Computed values

We ran vdW-DF-cx on Ca₂Ge (Pnma) and found that its unit cell volume is 323.5 Å³ and its number of formula units Z is 4.
When Mo₆AlSn (Pm-3) is calculated with PBE, the unit cell volume is 128.5 Å³, the number of atoms in the cell is 8 and the volume per atom is 16.06 Å³.
When rock-salt AlP (Fm-3m) is calculated with PET-OMAD-S (machine-learned potential), the unit cell volume is 127.0 Å³ and the number of atoms in the cell is 8.
We ran GFN1-xTB (tight binding) on Ga₄SbAs₃ (P6₃mc) and found that its unit cell volume is 404.7 Å³ and its number of formula units Z is 2.